Crystal & Space group & Functional & Remark & Result \\
\hline
MgTaCo2 & P4/mmm & r2SCAN & - & unit-cell volume (Z = 1) 57.28 Å³; volume per atom 14.32 Å³ \\
In2GaP3 & P3m1 & PBEsol & - & unit-cell volume 144.4 Å³; number of formula units Z 1; volume per atom 24.06 Å³ \\
ScAuSi & P-6m2 & r²SCAN+rVV10 & - & unit-cell volume 105.0 Å³; number of formula units Z 2 \\
TlFeCrO5 & Ima2 & r²SCAN+U & - & unit-cell volume 556.5 Å³; number of formula units Z 4 \\
Hf5ZrN4 & Pm & PET-MAD-S 1.6 (machine-learned potential) & - & unit-cell volume 139.6 Å³; number of atoms in the cell 10 \\
PtZnSb2 & P-3m1 & SevenNet-0 (machine-learned potential) & - & unit-cell volume (Z = 1) 89.07 Å³ \\
AgSn2Br5 & C2/c & PBEsol & - & unit-cell volume (Z = 4) 886.5 Å³ \\
Pd2NiRu5 & I4/mmm & PBEsol & - & unit-cell volume 212.8 Å³; number of atoms in the cell 16 \\
LaGa2 & P6/mmm & PBEsol & - & unit-cell volume 69.24 Å³; number of atoms in the cell 3 \\
ZrTi3O8 & P1 & GFN1-xTB (tight binding) & doubtful: it relaxed to a cell whose proportions differ from the given one's by over 8% & unit-cell volume 136.0 Å³; number of atoms in the cell 12 \\
HfCo2Ni2In3 & P-4m2 & PBEsol & - & unit-cell volume 118.2 Å³; number of formula units Z 1 \\
CdGeAs2 & Fdd2 & PBEsol & - & unit-cell volume 802.0 Å³; number of atoms in the cell 32; volume per atom 25.06 Å³ \\
Cs2HgBe11NiHf12Te12 & P1 & r²SCAN+rVV10 & - & unit-cell volume 933.3 Å³; number of atoms in the cell 39 \\
Fr2N2Br & C2/m & PBEsol & - & unit-cell volume (10 atoms) 352.8 Å³; volume per atom 35.28 Å³ \\
Heusler Fe2MnSi & - & B3LYP & - & unit-cell volume 209.3 Å³; number of atoms in the cell 16 \\
Sr2CuS2O & Immm & vdW-DF-C09 & - & unit-cell volume (12 atoms) 238.2 Å³ \\